## Cd6PbTe7 [R3m]
r²SCAN results
unit cell volume (hexagonal axes): 1547 Å³
number of atoms in the cell: 42

## MoSnS4 [I-4]
r²SCAN results
remark: doubtful: two programs disagree under PBEsol
unit cell volume (Z = 2): 346.3 Å³
volume per atom: 28.86 Å³

## Mg4Cu3Ga [P4/mmm]
r2SCAN+SOC results
unit cell volume (8 atoms): 127.6 Å³

## Al2VO4(OH)3 [C2/m]
r²SCAN results
unit cell volume: 549.1 Å³
number of formula units Z: 4
volume per atom: 10.56 Å³

## TaV2 Laves phase [Fd-3m]
r²SCAN results
unit cell volume: 357.8 Å³
number of atoms in the cell: 24

## pyrite IrTe2
PET-OMat-S (machine-learned potential) results
unit cell volume: 279.8 Å³
number of formula units Z: 4
volume per atom: 23.32 Å³

## Pb2HfSnO6 [Pmm2]
SevenNet-l3i5 (machine-learned potential) results
unit cell volume: 143.9 Å³
number of atoms in the cell: 10

## Hf6CN [P312]
SevenNet-l3i5 (machine-learned potential) results
unit cell volume (8 atoms): 140.6 Å³
volume per atom: 17.58 Å³